r2SCAN+rVV10 gives NaCl-type RbI a largest acousto-optic figure of merit for longitudinal sound of 28.80 10⁻¹⁵ s³/kg, a largest Brillouin figure n⁷p²/ρv of 228.8 10⁻⁹ m² s/kg and a change of the mean refractive index with pressure of 35.50 10⁻³ per GPa.